Task: estimate the r²SCAN result for Al3GaB2N6 [P3m1] (pressurized to 10 GPa) (remark: doubtful).
Answer: electron effective mass 0.68 m_e

Task: estimate the r2SCAN with HSE06 band edges result for a Tb_Ca center in HfBi2CaO6 [R3] (remark: 4f levels left out).
Answer: (-/+) defect level above the top of the valence band 3.23 eV and (-/+) defect level below the bottom of the conduction band 1.05 eV

Q: What does r²SCAN give for AuSbS [P213]?
A: The avg. Bader charge (Au) is -0.19 e, the avg. Bader charge (Sb) is 0.87 e and the avg. Bader charge (S) is -0.69 e.

Q: What does r²SCAN give for GaPdAg2F6 [P-1]?
A: The elastic stiffness C24 is -8.4 GPa, the elastic stiffness C25 is -15.7 GPa, the elastic stiffness C26 is 2.8 GPa, the elastic stiffness C34 is -3.5 GPa, the elastic stiffness C35 is 5.6 GPa and the elastic stiffness C36 is 3.6 GPa.

Q: What does r2SCAN+U give for Al5Fe3O12 [C2/m]?
A: The distance to the convex hull is 62 meV per atom and the crystal density is 4.15 g/cc.

Q: What does vdW-DF-cx give for a neutral V_Sc center in ZrAgScSe4 [Imma] (28-atom supercell, referenced to the pure elements) (remark: doubtful: it includes the strain energy of another functional's geometry)?
A: The E_form is 6.44 eV.

Task: estimate the GFN1-xTB (tight binding) result for In4N3P [Pm].
Answer: volume per atom 19.6 A^3/atom

Task: estimate the r²SCAN result for r-BN [R3m].
Answer: formation energy -1.38 eV/atom
Experimentally, it has a formation enthalpy of -247.6 kJ/mol (r-BN (rhombohedral), 298 K, derived from measured w-BN to r-BN transformation enthalpy, transformation enthalpy calorimetry).

Task: estimate the HSE06+SOC result for conduction electrons in NH4LiBeF4 [Pna21].
Answer: Seebeck coefficient (1e+18 cm⁻³ doping, 900 K) -582 μV K⁻¹, Seebeck coefficient (1e+19 cm⁻³ doping, 900 K) -384 μV K⁻¹ and Seebeck coefficient (1e+20 cm⁻³ doping, 900 K) -196 μV K⁻¹

Q: What does r²SCAN give for IrGaYO6 [P-31c]?
A: The elastic stiffness C11 is 288 GPa, the elastic stiffness C12 is 142 GPa, the elastic stiffness C13 is 115 GPa, the elastic stiffness C33 is 188 GPa, the elastic stiffness C44 is 80.2 GPa and the elastic stiffness C15 is 22.1 GPa.

Q: What does GGA-PBEsol give for PtHfGe [Pnma]?
A: The modulus of rigidity is 89 GPa and the modulus of elasticity is 232 GPa.

Q: What does r²SCAN give for Na2Rh2GeSe6 [C2/m]?
A: The distance to the convex hull is 7 meV per atom, the cohesive energy per atom is 3.66 eV/atom and the crystal density is 5.37 g/cc.

Q: What does rVV10 give for gray Se?
A: The frequency of the lowest Γ-point optical mode (negative values denote imaginary frequencies) is 113.4 cm-1, the lattice thermal conductivity (κxx + κyy + κzz)/3 at room temperature is 2.657 W/m·K, the κL perpendicular to c at room temperature is 1.559 W/m·K, the phonon thermal conductivity along the c-axis at room temperature is 4.854 W/m·K and the Tr(κL)/3 at room temperature with zero isotopic mass variance is 2.714 W/m·K.
Measurements on it find a thermal conductivity of 2 W/(m K) (298 K), a thermal conductivity of 1.31 W/(m K) (gray, in the basal plane, 300 K) and a thermal conductivity of 4.52 W/(m K) (A8, along c).

Task: estimate the r2SCAN shifted to the HSE06 gap result for YNb3(PO4)6 [R3].
Answer: photon energy hν at the 1 per micron onset of direct absorption 4.63 eV, calculated absorption edge offset above Eg 0.03 eV, photon energy hν at the 10 per micron onset of direct absorption 4.74 eV, direct optical absorption coefficient α at λ = 589 nm 0.00 per μm and ideal PCE at 0.5 μm absorber thickness (direct transitions only) 0.0 %

Task: estimate the HSE06+SOC result for Cd0.875Mg0.125S0.9375Se0.0625/ZnS0.3125Se0.125Te0.5625 on MgS0.1875Se0.8125(001).
Answer: CBM of ZnS0.3125Se0.125Te0.5625 relative to Cd0.875Mg0.125S0.9375Se0.0625 0.794 eV, VBM of Cd0.875Mg0.125S0.9375Se0.0625 relative to ZnS0.3125Se0.125Te0.5625 -1.131 eV, calculated energy gap of Cd0.875Mg0.125S0.9375Se0.0625 2.261 eV and calculated energy gap of ZnS0.3125Se0.125Te0.5625 1.924 eV

Task: estimate the r2SCAN+SOC result for conduction electrons in Si7C [P-43m] (remark: The undoped crystal's own electrons and holes change the coefficient by 10 μV/K or more up to 10¹⁹ per cm³ at 300 K, up to 10²⁰ at 600 K and up to 10²⁰ at 900 K, and the second set's often at heavier doping and lower temperature too. Those values, of which some even have their sign reversed, hang on the overlap, and on giving electrons and holes the same relaxation time. r2SCAN can close a real gap. HSE06 gives these bands a gap of 0.20 eV).
Answer: maximum PF/τ at room temperature 3.5 ×10¹⁰ W/(m K² s), maximum PF/τ at 600 K 14 ×10¹⁰ W/(m K² s) and maximum PF/τ at 900 K 30 ×10¹⁰ W/(m K² s)